Simulation summary

At the r2SCAN level, Rb3(B12H12)I (space group R-3m) shows a shear modulus μ of 9.3 GPa, a tensile modulus of 23.1 GPa, a Poisson ratio of 0.24, a D_calc of 2.43 g/cm³, a B of 14.9 GPa and a universal elastic anisotropy (AU) of 0.54.
At the r2SCAN level, the sodium cobalt aluminum oxide Na2CoAlO4 (space group P2/c) shows a shear modulus μ of 108 GPa and a tensile modulus of 262 GPa.
At the r2SCAN level, MgPd8Cu2 (space group C2/m) shows a shear modulus μ of 50.4 GPa, a tensile modulus of 137 GPa, a Poisson ratio of 0.36, a D_calc of 10.5 g/cm³, a B of 164 GPa and a universal elastic anisotropy (AU) of 2.1.
At the r2SCAN level, intermetallic NbV2Ru (space group Fm-3m) shows a shear modulus μ of 93.6 GPa, a tensile modulus of 247 GPa, a Poisson ratio of 0.32, a D_calc of 8.62 g/cm³, a B of 230 GPa and a universal elastic anisotropy (AU) of 0.51.
At the r2SCAN level, the titanium tantalum gallium carbide TiTaGaC (space group P-6m2) shows a shear modulus μ of 124 GPa, a tensile modulus of 303 GPa, a Poisson ratio of 0.22, a D_calc of 9.33 g/cm³, a B of 183 GPa and a universal elastic anisotropy (AU) of 0.07.
At the r2SCAN level, Y2RhIrAl4 (space group Amm2) shows a shear modulus μ of 45.8 GPa, a tensile modulus of 119 GPa, a Poisson ratio of 0.30, a D_calc of 6.36 g/cm³, a B of 94.3 GPa and a universal elastic anisotropy (AU) of 0.94.
According to r2SCAN, the barium strontium ruthenium oxide BaSr2RuO5 (space group Immm) has a shear modulus μ of 59.0 GPa, a tensile modulus of 152 GPa, a Poisson ratio of 0.29, a D_calc of 5.99 g/cm³, a B of 117 GPa and a universal elastic anisotropy (AU) of 0.96.
According to r2SCAN, intermetallic Rh2ZnAl (space group Fm-3m) has a shear modulus μ of 106 GPa, a tensile modulus of 272 GPa, a Poisson ratio of 0.28, a D_calc of 9.37 g/cm³, a B of 208 GPa and a universal elastic anisotropy (AU) of 0.09.